Simulation summary

Task: estimate the LDA result for SrLa$_2$Cu$_6$ [P6/mmm].
Answer: net magnetic moment μ 0.00 μ_B/atom

Task: estimate the r2SCAN result for MnCu5 [C2/m].
Answer: net magnetic moment μ 0.69 μ_B/atom

Task: estimate the r2SCAN result for Cu$_4$CoS$_4$ [I-42m].
Answer: net magnetic moment μ 0.00 μ_B/atom

Q: What does r2SCAN+rVV10 give for Cr$_3$Au [Pm-3n] (lattice parameters set to V$_3$Au values)?
A: The net magnetic moment μ is 0.77 μ_B/atom.

Task: estimate the r2SCAN result for Yb$_2$Cu$_2$O$_5$ [Pna2$_1$].
Answer: net magnetic moment μ 0.00 μ_B/atom

Q: What does r2SCAN give for SrRuTeO$_6$ [P312] (under 5 GPa pressure)?
A: The net magnetic moment μ is 0.22 μ_B/atom.

Task: estimate the r2SCAN+rVV10 result for Ga2Sn2O5 [Pbcn].
Answer: net magnetic moment μ 0.00 μ_B/atom

Task: estimate the r2SCAN result for Sr2ErTaO6 [P21/c] (remark: 4f moments left out).
Answer: net magnetic moment μ 0.00 μ_B/atom

Q: What does mBEEF give for Mn$_2$Rh$_3$Sb [P-3m1] (ε$_{biax}$ = +1.5% in the (0001) plane)?
A: The net magnetic moment μ is 1.67 μ_B/atom.

Q: What does r2SCAN give for Ba$_{20}$RhRu$_{11}$O$_{48}$ [Pm]?
A: The net magnetic moment μ is 0.04 μ_B/atom.

Q: What does r2SCAN+D3(BJ)+SOC give for vanadium(IV) oxide [P6$_3$/mmc]?
A: The net magnetic moment μ is 0.28 μ_B/atom.

Task: estimate the r2SCAN result for PmMn$_2$Ge$_2$ [I4/mmm] (remark: 4f moments left out).
Answer: net magnetic moment μ 0.00 μ_B/atom

Q: What does LDA give for Mn$_3$Co$_2$PtNi$_2$ [Fmmm] (remark: doubtful: the run may have ended in a false, metastable or unconverged electronic or spin state)?
A: The net magnetic moment μ is 0.99 μ_B/atom.

Q: What does r2SCAN give for Hf$_3$Al$_2$N [P4$_1$32]?
A: The net magnetic moment μ is 0.07 μ_B/atom.

Task: estimate the r2SCAN result for Fe$_2$NiPt$_6$ [Fmmm].
Answer: net magnetic moment μ 1.08 μ_B/atom

Task: estimate the r2SCAN+U+rVV10 result for manganese(IV) oxide [P6$_3$mc].
Answer: net magnetic moment μ 1.00 μ_B/atom

Task: estimate the r2SCAN result for PbSb2O6-type strontium metaantimonate.
Answer: net magnetic moment μ 0.00 μ_B/atom

Q: What does vdW-DF-cx give for zinc manganese oxide [I4$_1$/amd] (remark: in its own antiferromagnetic order)?
A: The net magnetic moment μ is 0.00 μ_B/atom.

Task: estimate the r2SCAN+U result for Na$_2$CaVO(PO$_4$)$_2$ [Pnma].
Answer: net magnetic moment μ 0.07 μ_B/atom

Task: estimate the r2SCAN result for Cd$_2$PdNpO$_6$ [C2/m].
Answer: net magnetic moment μ 0.10 μ_B/atom

Q: What does r2SCAN+rVV10 give for LaSi$_3$As$_5$ [P2$_1$]?
A: The net magnetic moment μ is 0.00 μ_B/atom.

Q: What does r2SCAN+D4 give for zirconium tritelluride [P2$_1$/m]?
A: The net magnetic moment μ is 0.00 μ_B/atom.

Q: What does r2SCAN+D4 give for GaSe$_2$ [P-1]?
A: The net magnetic moment μ is 0.00 μ_B/atom.

Q: What does r2SCAN give for La$_8$CoSn$_2$ [C2/m]?
A: The net magnetic moment μ is 0.00 μ_B/atom.

Q: What does r2SCAN give for LaThN2 [R-3m]?
A: The net magnetic moment μ is 0.00 μ_B/atom.

Q: What does r2SCAN give for Zr$_8$C$_3$O$_2$ [C2/m]?
A: The net magnetic moment μ is 0.00 μ_B/atom.

Task: estimate the r2SCAN+rVV10 result for CuSe6F2 [P-1].
Answer: net magnetic moment μ 0.00 μ_B/atom

Q: What does r2SCAN give for Th$_3$NpN$_6$ [R-3]?
A: The net magnetic moment μ is 0.00 μ_B/atom.

Task: estimate the r2SCAN result for PtVO$_4$ [I4$_1$md].
Answer: net magnetic moment μ 0.00 μ_B/atom

Task: estimate the r2SCAN result for manganese gold nitride (Mn3AuN) [Pm-3m].
Answer: net magnetic moment μ 2.20 μ_B/atom

Q: What does r2SCAN+U give for K3UCl7 [Cm]?
A: The net magnetic moment μ is 0.18 μ_B/atom.

Task: estimate the PBEsol result for Nb5Fe [P4/mmm] (+1.6% biaxial strain in the (001) plane).
Answer: net magnetic moment μ 0.09 μ_B/atom